crystal & symmetry & functional & result \\
\hline
Ca₃In₂As₄ & No. 58 & r²SCAN & unit cell volume 465.8 Å³; number of formula units Z 2 \\
La₂Th & No. 71 & r²SCAN & cell volume 208.6 Å³; number of atoms in the cell 6 \\